First-principles data

MgAu2In (space group No. 59)
functional: r²SCAN
plasma frequency: 7.17 eV
rms Fermi velocity: 11.7 ×10⁵ m/s
resistivity times mean free path: 11.6 ×10⁻¹⁶ Ω m²
lowest plasma frequency: 6.92 eV
highest plasma frequency: 7.53 eV
resistivity times mean free path along best axis: 11.1 ×10⁻¹⁶ Ω m²

Ca2Ru2Rh3B4 (space group No. 69)
functional: r²SCAN
plasma frequency: 3.23 eV
rms Fermi velocity: 3.36 ×10⁵ m/s
resistivity times mean free path: 17.5 ×10⁻¹⁶ Ω m²
lowest plasma frequency: 2.60 eV
highest plasma frequency: 3.72 eV
resistivity times mean free path along best axis: 14.6 ×10⁻¹⁶ Ω m²